Calculated properties

compound, space group, functional, result
indium(III) telluride, Imm2, r2SCAN+rVV10, unit-cell volume 360.4 Å³; number of formula units Z 2
rhenium trioxide, Pmmm, r²SCAN, unit cell volume (Z = 5) 275.2 Å³
C1 Ga1 Li1, P63/mmc, r²SCAN, volume of the unit cell (6 atoms) 73.78 Å³
C2 Fe1 Y3, Pmmm, r²SCAN, volume of the unit cell (6 atoms) 111.8 Å³